Calculated properties

At the DFT-PBEsol level, Al2PdRh (Fm-3m, #225) (wavelength: 633, thickness: 10) shows a colour coordinate b* of 9, a C* value in CIELAB colour space of 11, a solar absorption efficiency of a flat surface of 38 %, a visible light transmission (VLT) at 10 nm film thickness of 51 %, a spectral bandwidth of optical hyperbolicity of 0.00 eV and a difference in reflectivity between polarization directions at a wavelength of 633 nm of 0 points.